Simulation summary

* Li3La5Ti6Nb2O26 (P2, no. 3): r2SCAN, of the electrons alone, at long wavelengths optical birefringence 0.117, refr. index 2.240